DFT results

SrSnO (space group #129)
functional: DFT (r2SCAN)
unit cell volume (12 atoms): 253.8 Å³
volume per atom: 21.15 Å³

AlCoNiCu (space group Pmmm)
functional: hybrid DFT (HSE06)
remark: doubtful
unit cell volume: 47.96 Å³
number of atoms in the cell: 4
volume per atom: 11.99 Å³

TeSe3O8 (space group #6)
functional: MACE-MPA-0+D3(BJ) (machine-learned potential)
unit cell volume (12 atoms): 178.2 Å³

Cu2HgO3 (space group #12)
functional: MACE-MPA-0 (machine-learned potential)
unit cell volume (24 atoms): 298.3 Å³
volume per atom: 12.43 Å³

rock-salt GeTe
functional: LAK
unit cell volume: 228.0 Å³
number of formula units Z: 4
volume per atom: 28.50 Å³

Nb2RuAl3 (space group #194)
functional: mBEEF
unit cell volume (Z = 2): 182.4 Å³

KRhSe2 (space group #160)
functional: rev-vdW-DF2
unit cell volume (hexagonal axes): 280.6 Å³
number of atoms in the cell: 12
volume per atom: 23.39 Å³

La2Mg5Si3 (space group #99)
functional: MACE-MPA-0 (machine-learned potential)
unit cell volume (10 atoms): 228.4 Å³

In6N2P3As (space group P3m1)
functional: DFT-PBEsol
unit cell volume (12 atoms): 267.1 Å³

Co3Ga2Ge2 (space group Cmmm)
functional: DFT (r2SCAN)
unit cell volume (14 atoms): 180.7 Å³

CaHf27Zr26N54 (space group #2)
functional: DFT (r2SCAN)
unit cell volume: 1281 Å³
number of formula units Z: 1
volume per atom: 11.86 Å³

PtNi3Si2 (space group #164)
functional: SevenNet-0 (machine-learned potential)
unit cell volume (6 atoms): 71.63 Å³